{"formula": "MgZnAl4O8", "sg": "F-43m", "case": "+0.75% biaxial strain in the (111) plane", "xc": "HSE06@PBE", "calculated smallest direct gap [eV]": 6.218}